First-principles data

Compound; Space group; System; Method; E_vac − E_CBM [eV]
MgCdS2; Pmc21; (010) surface, 7.0 Å film; BEEF-vdW; 4.14